DFT results

crystal, space group, theory, electron effective mass me* along the b direction [m0], me*[001] [m0], effective electron mass in the a direction [m0]
Lu2Mo3O12, Pbcn, r2SCAN meta-GGA, 1.4, 1.4, 22